{"formula": "Ti5Si3C", "sg": "No. 193", "xc": "DFT-PBEsol", "total magnetic moment per formula unit [μB]": 0.00}
{"formula": "GdRh3C", "sg": "Pm-3m", "xc": "DFT-PBEsol", "remark": "other calculations of this phase find no net moment", "total magnetic moment [μB/formula unit]": 7.01}
{"formula": "RhCo2", "sg": "No. 164", "xc": "DFT-PBEsol", "net moment per formula unit [μB]": 3.43}
{"formula": "Au(SeO3)Cl", "sg": "P-1", "xc": "r²SCAN+rVV10", "total magnetic moment [μB per formula unit]": 0.00}
{"formula": "Mg2Co2Sn", "sg": "No. 127", "xc": "DFT-r2SCAN", "magnetic moment [μB per formula unit]": 0.00}
{"formula": "Y3ScO6", "sg": "No. 148", "xc": "DFT-r2SCAN", "net moment per formula unit [μB]": 0.00}
{"formula": "LiNbO3-type NiTiO3", "xc": "WC", "total spin moment [μB per formula unit]": 0.00}
{"formula": "CrSi2", "sg": "Fm-3m", "xc": "PW91", "remark": "another spin order may be lower", "magnetic moment [μB/formula unit]": 2.89}
{"formula": "syngenite (K2Ca(SO4)2·H2O)", "xc": "r²SCAN+rVV10", "magnetic moment [μB per formula unit]": 0.00}
{"formula": "LiCu3Cd6Ga4S14", "sg": "No. 5", "xc": "DFT-r2SCAN", "net magnetic moment [μB/formula unit]": 0.00}
{"formula": "CsGa3Te4", "sg": "No. 55", "xc": "r²SCAN+rVV10", "total magnetic moment [μB per formula unit]": 0.00}
{"formula": "DyFe3B2", "sg": "No. 191", "xc": "DFT-r2SCAN", "remark": "doubtful: a reported test of magnetic order or of stability may not show what is said of it; another spin order may be lower", "net moment [μB/formula unit]": 10.02}
{"formula": "Ga8Ge", "sg": "No. 69", "xc": "DFT-r2SCAN", "magnetic moment [μB per formula unit]": 0.00}
{"formula": "AcCuIn4", "sg": "Cmcm", "xc": "DFT-r2SCAN", "net moment [μB/formula unit]": 0.00}
{"formula": "InRe3N6", "sg": "No. 144", "xc": "DFT-r2SCAN", "total spin moment [μB per formula unit]": 0.00}
{"formula": "AsS2", "sg": "No. 5", "xc": "DFT-r2SCAN", "total magnetic moment [μB per formula unit]": 0.00}
{"formula": "Ta4WReTe2", "sg": "P4mm", "xc": "r²SCAN+rVV10", "total magnetic moment [μB per formula unit]": 0.00}
{"formula": "KReBr6", "sg": "No. 148", "xc": "AM05", "remark": "another spin order may be lower", "net moment [μB/formula unit]": 2.0}
{"formula": "MgMnZn2N", "sg": "No. 123", "xc": "DFT (LDA)", "remark": "not the ground state", "total magnetic moment [μB per formula unit]": 2.29}
{"formula": "FePd5Sb", "sg": "No. 123", "xc": "HSEsol", "net magnetic moment [μB per formula unit]": 0.00}
{"formula": "SnTe", "sg": "Ama2", "xc": "r²SCAN+rVV10", "net magnetic moment [μB/formula unit]": 0.00}
{"formula": "Sc2BiSe", "sg": "No. 187", "xc": "r²SCAN+rVV10", "magnetic moment [μB/formula unit]": 0.00}
{"formula": "BaIrSb2", "sg": "No. 63", "xc": "r²SCAN+rVV10", "total spin moment per formula unit [μB]": 0.00}
{"formula": "Al2VO4(PO4)", "sg": "No. 81", "xc": "DFT-r2SCAN", "magnetic moment [μB per formula unit]": 0.00}